rubidium potassium palladium carbide (RbKPdC2) [P3m1] was studied in vdW-DF-cx, where its conventional cell volume (Z = 1) equals 125.0 Å³.

Al8P4As3Sb [P3m1] was studied in r²SCAN, where its unit cell volume equals 358.1 Å³, its number of formula units Z equals 1 and its volume per atom equals 22.38 Å³.

Within LDA, Sr3ZrHfTiO9 [Amm2] is found to have a volume of the unit cell (Z = 2) of 388.3 Å³.

intermetallic CeOs3Al2 [P-3m1] was studied in r²SCAN, where its cell volume V equals 94.62 Å³ and its number of formula units Z equals 1.

SrCaScAgTe4 [P2/m] was studied in PBEsol, where its unit cell volume (Z = 1) equals 234.9 Å³ and its volume per atom equals 29.37 Å³.

Pd2AgGa [P4/mmm] was studied in r²SCAN, where its unit cell volume equals 60.81 Å³ and its number of formula units Z equals 1.

intermetallic PtCu3 [I4/mmm] was studied in r²SCAN, where its conventional cell volume (16 atoms) equals 200.0 Å³.

thallium silver fluoride (Tl2Ag5F12) [P-1] was studied in r²SCAN, where its unit cell volume equals 281.4 Å³ and its number of formula units Z equals 1.

Within PBEsol, Na2YAsO4 [P2/m] is found to have a cell volume of 102.9 Å³ and a number of atoms in the cell of 8.

Within PBEsol+U, BaPbTi2O6 [Amm2] (remark: doubtful) is found to have a unit cell volume of 251.3 Å³ and a number of atoms in the cell of 20.

Within LDA, In2GaAlSb4 [Pmm2] is found to have a unit cell volume of 247.0 Å³, a number of atoms in the cell of 8 and a volume per atom of 30.87 Å³.

Sr2Cu2SiGe3 [Amm2] was studied in r²SCAN, where its volume of the unit cell (16 atoms) equals 325.5 Å³.